Calculated properties

Task: estimate the r2SCAN meta-GGA result for BaMnAm2S5 (I4/mcm).
Answer: magnetic moment 1.89 μ_B/atom

Q: What does r2SCAN meta-GGA give for ScFe4Zn (P63mc)?
A: The magnetic moment is 1.52 μ_B/atom.

Task: estimate the r2SCAN meta-GGA result for Y₂ScNi (Pnma, orthorhombic).
Answer: magnetic moment 0.00 μ_B/atom

Task: estimate the HSE06+D3 result for cubic BSb.
Answer: magnetic moment 0.00 μ_B/atom

Q: What does r2SCAN meta-GGA give for tetragonal WSi₂?
A: The magnetic moment is 0.00 μ_B/atom.

Q: What does r2SCAN meta-GGA give for VFe₅Al₂ (I4/mmm, tetragonal)?
A: The magnetic moment is 1.35 μ_B/atom.

Task: estimate the r2SCAN meta-GGA result for MoCrC (P2₁/c, monoclinic).
Answer: magnetic moment 0.00 μ_B/atom

Task: estimate the r2SCAN+rVV10 result for SnBi₂Sb₂ (P3m1, trigonal).
Answer: magnetic moment 0.00 μ_B/atom